Simulation summary

r2SCAN+rVV10 predicts that monoclinic NdS6Yb3 (P21/m) has a density of states at the Fermi energy of 0.54 per eV per atom.

LDA gives Rb3InI4 (Cmmm) (remark: doubtful: it includes the strain energy of another functional's geometry) a heat of formation of -1.46 eV/atom.

r2SCAN predicts that tetragonal MgPt2SrZn (I-4m2) has a partial DOS of Sr 4d states at E_F per eV and Sr atom of 0.33, a partial DOS of Pt 5d states at E_F per eV and Pt atom of 0.20 and a partial DOS of Zn 3d states at E_F per eV and Zn atom of 0.009.

r2SCAN+rVV10 gives a-ZrLaTiSiOx (Zr:La:Ti:Si = 53:26:12:9) (remark: a learned potential made the glass) a c_v (harmonic, 100 K) of 0.182 kJ/(kg K), a c_v (harmonic, 150 K) of 0.277 kJ/(kg K), a c_v (harmonic, 200 K) of 0.350 kJ/(kg K), a c_v (harmonic, 250 K) of 0.404 kJ/(kg K), a c_v (harmonic, 300 K) of 0.443 kJ/(kg K) and a c_v (harmonic, 400 K) of 0.493 kJ/(kg K).